DFT results

[r2SCAN meta-GGA] tetragonal NiPtZnAl (space group P4mm): 400–700 nm absorption cross section per volume of a sphere in water in the small-particle limit = 22 μm²/μm³, 700–1350 nm absorption cross section per volume of a sphere in water in the small-particle limit = 6.1 μm²/μm³
[r2SCAN meta-GGA] monoclinic Pd8Ag2Al (space group C2/m): 400–700 nm absorption cross section per volume of a sphere in water in the small-particle limit = 18 μm²/μm³, 700–1350 nm absorption cross section per volume of a sphere in water in the small-particle limit = 4.1 μm²/μm³
[r2SCAN meta-GGA] orthorhombic La3Pd2In9 (space group Immm): 400–700 nm absorption cross section per volume of a sphere in water in the small-particle limit = 15 μm²/μm³, 700–1350 nm absorption cross section per volume of a sphere in water in the small-particle limit = 4.0 μm²/μm³
[r2SCAN meta-GGA] tetragonal Rh2In2Ga (space group P4/mbm): 400–700 nm absorption cross section per volume of a sphere in water in the small-particle limit = 17 μm²/μm³, 700–1350 nm absorption cross section per volume of a sphere in water in the small-particle limit = 8.1 μm²/μm³
[r2SCAN meta-GGA] hcp Pt (space group P63/mmc): 400–700 nm absorption cross section per volume of a sphere in water in the small-particle limit = 13 μm²/μm³, 700–1350 nm absorption cross section per volume of a sphere in water in the small-particle limit = 1.8 μm²/μm³
[r2SCAN meta-GGA] tetragonal Mg2RhGe2 (space group P4/mbm): 400–700 nm absorption cross section per volume of a sphere in water in the small-particle limit = 11 μm²/μm³, 700–1350 nm absorption cross section per volume of a sphere in water in the small-particle limit = 4.8 μm²/μm³
[r2SCAN meta-GGA] tetragonal Ta4Al5 (space group I4/mmm): 400–700 nm absorption cross section per volume of a sphere in water in the small-particle limit = 12 μm²/μm³, 700–1350 nm absorption cross section per volume of a sphere in water in the small-particle limit = 4.9 μm²/μm³
[r2SCAN meta-GGA] BaLa4Au5 (space group P4/mmm): 400–700 nm absorption cross section per volume of a sphere in water in the small-particle limit = 35 μm²/μm³, 700–1350 nm absorption cross section per volume of a sphere in water in the small-particle limit = 7.8 μm²/μm³
[r2SCAN meta-GGA] tetragonal LaPtCuGe2 (space group I-4m2): 400–700 nm absorption cross section per volume of a sphere in water in the small-particle limit = 18 μm²/μm³, 700–1350 nm absorption cross section per volume of a sphere in water in the small-particle limit = 8.1 μm²/μm³
[r2SCAN meta-GGA] orthorhombic TaVW (space group Imma): 400–700 nm absorption cross section per volume of a sphere in water in the small-particle limit = 8.2 μm²/μm³, 700–1350 nm absorption cross section per volume of a sphere in water in the small-particle limit = 2.8 μm²/μm³
[r2SCAN meta-GGA] Zr3ZnAl (space group Cmcm): 400–700 nm absorption cross section per volume of a sphere in water in the small-particle limit = 12 μm²/μm³, 700–1350 nm absorption cross section per volume of a sphere in water in the small-particle limit = 3.5 μm²/μm³
[r2SCAN meta-GGA] ZrRhPtZn (space group I-4m2): 400–700 nm absorption cross section per volume of a sphere in water in the small-particle limit = 13 μm²/μm³, 700–1350 nm absorption cross section per volume of a sphere in water in the small-particle limit = 4.4 μm²/μm³
[r2SCAN meta-GGA] rhombohedral Sc2Hf2Zr (space group R-3m): 400–700 nm absorption cross section per volume of a sphere in water in the small-particle limit = 20 μm²/μm³, 700–1350 nm absorption cross section per volume of a sphere in water in the small-particle limit = 5.5 μm²/μm³
[r2SCAN meta-GGA] cubic TiTaFe4 (space group F-43m): 400–700 nm absorption cross section per volume of a sphere in water in the small-particle limit = 11 μm²/μm³, 700–1350 nm absorption cross section per volume of a sphere in water in the small-particle limit = 3.4 μm²/μm³
[r2SCAN meta-GGA] monoclinic Sr3Ir2Zn4 (space group C2/m): 400–700 nm absorption cross section per volume of a sphere in water in the small-particle limit = 20 μm²/μm³, 700–1350 nm absorption cross section per volume of a sphere in water in the small-particle limit = 6.7 μm²/μm³
[r2SCAN meta-GGA] VRhGa2 (space group Fm-3m): 400–700 nm absorption cross section per volume of a sphere in water in the small-particle limit = 15 μm²/μm³, 700–1350 nm absorption cross section per volume of a sphere in water in the small-particle limit = 9.9 μm²/μm³